Calculated properties

r²SCAN+rVV10 run on monolayer WSSe (S side down) on Pt(110) finished: unrelaxed work of separation W_sep = 1.488 J/m2, monolayer–substrate separation = 2.183 angstrom, WF of the contact = 5.414 eV, vacuum level shift on adding the 2D layer = -1.247 eV
r²SCAN+rVV10 run on single-layer Bi2Se3 contacted by Ta (100) (remark: the sheet didn't stay whole) finished: unrelaxed work of separation W_sep = 5.02 J/m2, monolayer–substrate separation = 1.68 angstrom, WF of the contact = 3.85 eV, vacuum level shift on adding the 2D layer = 1.15 eV